{"compound": "Ni6TaAs", "space_group": "P4/mmm", "method": "PBEsol+DMFT", "electronic specific-heat coefficient γ [mJ/(mol K²)]": 21.352}
{"compound": "Fe6CN2", "space_group": "P-31m", "system": "under an applied pressure of 20 GPa", "method": "PBEsol+DMFT", "electronic specific-heat coefficient γ [mJ/(mol K²)]": 61.839}
{"compound": "AlMn2Mo", "space_group": "Fm-3m", "system": "under biaxial strain of -4.5% in the (001) plane", "method": "PBEsol+DMFT", "electronic specific-heat coefficient γ [mJ/(mol K²)]": 39.268}
{"compound": "NiPS", "space_group": "P21/c", "system": "(001) surface, 10.9 Å film", "method": "PBEsol+DMFT", "electronic specific-heat coefficient γ [mJ/(mol K²)]": 4.770}
{"compound": "Ti2WAl9", "space_group": "Fmmm", "method": "PBEsol+DMFT", "electronic specific-heat coefficient γ [mJ/(mol K²)]": 10.43}
{"compound": "Ti4C2SnPb", "space_group": "P2/m", "method": "PBEsol+DMFT", "electronic specific-heat coefficient γ [mJ/(mol K²)]": 14.272}
{"compound": "Ta3NbMn2", "space_group": "Fmm2", "method": "PBEsol+DMFT", "electronic specific-heat coefficient γ [mJ/(mol K²)]": 23.016}
{"compound": "Co2Cu2NiAg", "space_group": "Amm2", "system": "1 + 1 superlattice", "method": "PBEsol+DMFT", "electronic specific-heat coefficient γ [mJ/(mol K²)]": 123.42}